At the r2SCAN+rVV10 level, orthorhombic RbTl$_{2}$F$_{3}$ (Pmc2$_{1}$) shows a ⟨q$_{Bader}$⟩(Rb) of 0.89 e, a ⟨q$_{Bader}$⟩(Tl) of 0.76 e and a ⟨q$_{Bader}$⟩(F) of -0.81 e.